Formula	Symmetry	Theory	Computed optical absorption onset relative to Eg [eV]	E_onset (direct absorption, α = 10/μm) [eV]	589 nm absorption coefficient due to k-conserving transitions [per μm]	Ideal solar conversion efficiency of a 0.5 micron thick PV cell without phonon-assisted absorption [%]
Fr4PoS	P4/mmm	r²SCAN shifted to the HSE06 gap + SOC	0.29	2.69	2.3	24.0
Ti2Pt2GaSb	I-42d	r²SCAN shifted to the HSE06 gap	0.36	2.13	9.3	20.7
Na3Cr3SiSe8	R-3m	r²SCAN shifted to the HSE06 gap	0.26	2.28	2.7	23.5
Tl2NpI4Br2	C2/m	r²SCAN+rVV10 shifted to the HSE06 gap	0.17	3.90	0.00	12.4
K5LiBi2	P6_3/mmc	r²SCAN+rVV10 shifted to the HSE06 gap	0.30	1.88	23	13.0
NaAuO	I4/mmm	r²SCAN shifted to the HSE06 gap	0.65	3.79	0.00	5.9
Cs3AsSe4	Pnma	r²SCAN+rVV10 shifted to the HSE06 gap	0.19	2.80	0.00	9.3
AgHf2TeO8	Cmmm	r²SCAN shifted to the HSE06 gap	0.13	2.26	0.00	16.0
BiCuW2O8	P-1	r²SCAN shifted to the HSE06 gap + SOC	0.10	2.46	1.7	21.1
Ba4LaIr3O12	C2/m	r²SCAN shifted to the HSE06 gap	0.03	1.35	8.2	32.7
Ba3Hf2Se7	I4/mmm	r²SCAN+rVV10 shifted to the HSE06 gap	0.41	2.29	5.5	17.8
Fr2P3	Fmmm	r²SCAN+rVV10 shifted to the HSE06 gap	0.47	2.02	19	20.7